Simulation summary

With DFT (r2SCAN), we obtain for a neutral Ti-site vacancy in TiTaC2 (space group P4/mmm) (32-atom cell) a mean radial displacement of the defect's first coordination shell (positive outward) of 0.080 Å and a largest host-atom relaxation distance of 0.087 Å. Calculations on NiCr3O6 (space group R3) with r2SCAN+U shifted to the HSE06 gap yield a theoretical excess of the optical onset over the energy gap of 0.09 eV, an absorption threshold for vertical transitions at α = 10 μm⁻¹ of 1.63 eV, an α_direct at λ = 589 nm of 23 per μm and an ideal PCE at 0.5 μm absorber thickness (direct transitions only) of 28.2 %. Calculations on C12H12Fe2O8S2 (space group P-1) with r2SCAN+rVV10 yield a cell volume per atom of 11.5 Å³ per atom. With r2SCAN+rVV10, we obtain for Ag(001) on an YAlO3(100) (orthorhombic perovskite type) substrate (remark: this method failed a lab check: a work of adhesion's change between two substrates) a work of separation of 0.96 J m-2, a work of adhesion W_ad (at most 2γ_metal) of 0.96 J m-2 and a contact angle of 105 °. Calculations on SrSnGeO5 (110) (space group C2/c) (terminated by O over Sr, from the bulk band edges) with hybrid DFT (HSE06) yield a surface ionization potential (IP) of 8.47 eV. With DFT (r2SCAN), we obtain for La2Pt3InSi4 (space group P-4m2) a heat of formation of -1.03 eV per atom. Calculations on YAgCr2O8 (space group I-4) with DFT (r2SCAN) yield a shortest Cr–O distance of 1.65 Å, a shortest Y–O distance of 2.39 Å and a shortest Ag–O distance of 2.46 Å. With r2SCAN+U, we obtain for Ba3U2VO9 (space group P-3m1) an EFG tensor eigenvalue V_zz for V of -0.162 ×10²¹ V/m², a η of the EFG at V of 0.00, a size of the V NMR quadrupolar coupling C_Q of 0.204 MHz and a highest V NQR frequency of 0.044 MHz. With r2SCAN+rVV10, we obtain for C24H24N2O2 (space group P-1) a mean atoms-in-molecules (AIM) charge on C of 0.17 e, a mean atoms-in-molecules (AIM) charge on H of 0.03 e, a mean atoms-in-molecules (AIM) charge on O of -1.14 e and a mean atoms-in-molecules (AIM) charge on N of -1.25 e. With DFT-PBEsol, we obtain for Cr3Al3C (space group Fd-3m) a mass per unit volume of 5.14 g/cm3, an energy above the convex hull of competing phases of 196 meV per atom and a Fermi-level density of states of 0.66 per eV per atom. Calculations on C18H48GeSi3Sn (space group R3) with r2SCAN+rVV10 yield a shortest C–H distance of 1.09 Å, a shortest Si–C distance of 1.88 Å, a shortest Sn–C distance of 2.19 Å and a shortest Ge–Si distance of 2.38 Å. With DFT (r2SCAN), we obtain for K10PbHf3Mo12O48 (space group R-3) a mean atoms-in-molecules (AIM) charge on K of 0.90 e, a mean atoms-in-molecules (AIM) charge on Pb of 1.55 e, a mean atoms-in-molecules (AIM) charge on Hf of 2.78 e, a mean atoms-in-molecules (AIM) charge on Mo of 2.71 e and a mean atoms-in-molecules (AIM) charge on O of -1.07 e. With r2SCAN + spin-orbit coupling, we obtain for MnNi2AuN (space group P4/mmm) a magnetocrystalline anisotropy K of 2.09 MJ/m³ and a MAE of 0.76 meV per magnetic atom. Calculations on Ta2AuAl (space group P4/mmm) with PET-OMat-S (machine-learned potential) yield an elastic modulus C44 of 109.3 GPa, a Voigt-Reuss-Hill Poisson ratio ν_VRH of 0.323, a v_L (polycrystal) of 4.263 km/s, a speed of sound (shear waves, polycrystal) of 2.180 km/s and a Debye temperature derived from elastic moduli of 282.0 K. Calculations on Sr2CmNbO6 (space group P21/c) with r2SCAN shifted to the HSE06 gap yield an absorption threshold for vertical transitions at α = 1 μm⁻¹ of 4.19 eV, a theoretical excess of the optical onset over the energy gap of 0.14 eV, an absorption threshold for vertical transitions at α = 10 μm⁻¹ of 4.31 eV, an α_direct at λ = 589 nm of 0.00 per μm and an ideal PCE at 0.5 μm absorber thickness (direct transitions only) of 0.0 %. With hybrid DFT (HSE06), we obtain for ZnCO3 (space group Pnma) a theoretical direct band gap of 5.89 eV and a theoretical band gap with SOC of 5.89 eV.